First-principles data

r2SCAN with HSE06 band edges run on zircon-type YAsO4 in I41/amd, interstitial As finished: zero phonon line (electron capture at charge +2) = 3.42 eV, relaxation energy (electron capture at charge +2) = 0.68 eV, mean phonon energy (electron capture at charge +2) = 116 meV, classical barrier to nonradiative capture (electron capture at charge +2) = 2.77 eV, emission peak if radiative (electron capture at charge +2) = 2.74 eV, emission width at 300 K (electron capture at charge +2) = 0.67 eV
r2SCAN with HSE06 band edges run on chalcopyrite magnesium silicon diphosphide, silicon-site vacancy finished: zero phonon line (electron capture at charge +1) = 1.02 eV, relaxation energy (electron capture at charge +1) = 0.63 eV, mean phonon energy (electron capture at charge +1) = 26 meV, lower bound on the Huang Rhys factor (electron capture at charge +1) = 24.0, classical barrier to nonradiative capture (electron capture at charge +1) = 0.06 eV
r2SCAN+rVV10 with HSE06 band edges run on Ba₂OTe in P4/nmm, fluorine substituting for tellurium finished: zero phonon line (hole capture at charge 0) = 2.35 eV, relaxation energy (hole capture at charge 0) = 0.67 eV, emission peak if radiative (hole capture at charge 0) = 1.68 eV, emission width at 300 K (hole capture at charge 0) = 0.45 eV
r2SCAN with HSE06 band edges run on SrV₂O₆ (strontium metavanadate) in C2/m, strontium-site vacancy (remark: The perfect crystal gains by a distortion that a defect or a carrier set off in another calculation, so it is probably unstable at 0 K, and these numbers are for the undistorted form) finished: zero phonon line (electron capture at charge +2) = 2.21 eV, relaxation energy (electron capture at charge +2) = 0.95 eV, emission peak if radiative (electron capture at charge +2) = 1.26 eV, emission width at 300 K (electron capture at charge +2) = 0.58 eV
r2SCAN with HSE06 band edges run on ScWN₃ in R3c, scandium-on-tungsten antisite defect finished: zero phonon line (hole capture at charge +2) = 1.55 eV, relaxation energy (hole capture at charge +2) = 0.71 eV, mean phonon energy (hole capture at charge +2) = 74 meV, lower bound on the Huang Rhys factor (hole capture at charge +2) = 9.5, emission peak if radiative (hole capture at charge +2) = 0.84 eV
r2SCAN with HSE06 band edges run on CaY₂ZrO₆ in R3, lanthanum substituting for calcium finished: zero phonon line (hole capture at charge 0) = 5.37 eV, relaxation energy (hole capture at charge 0) = 0.95 eV, mean phonon energy (hole capture at charge 0) = 68 meV, lower bound on the Huang Rhys factor (hole capture at charge 0) = 13.9, classical barrier to nonradiative capture (hole capture at charge 0) = 5.18 eV, emission peak if radiative (hole capture at charge 0) = 4.43 eV
r2SCAN+rVV10 with HSE06 band edges run on rhombohedral antimony(III) iodide, aluminum substituting for antimony (remark: further charges may be stable) finished: zero phonon line (hole capture at charge -1) = 2.33 eV, relaxation energy (hole capture at charge -1) = 0.54 eV, mean phonon energy (hole capture at charge -1) = 14 meV, lower bound on the Huang Rhys factor (hole capture at charge -1) = 39.7, classical barrier to nonradiative capture (hole capture at charge -1) = 1.49 eV, emission peak if radiative (hole capture at charge -1) = 1.79 eV
r2SCAN with HSE06 band edges run on witherite (barium carbonate) in Pnma, potassium substituting for barium (remark: further charges may be stable) finished: zero phonon line (electron capture at charge 0) = 4.68 eV, relaxation energy (electron capture at charge 0) = 1.10 eV, mean phonon energy (electron capture at charge 0) = 65 meV, lower bound on the Huang Rhys factor (electron capture at charge 0) = 16.8, classical barrier to nonradiative capture (electron capture at charge 0) = 2.92 eV, emission peak if radiative (electron capture at charge 0) = 3.58 eV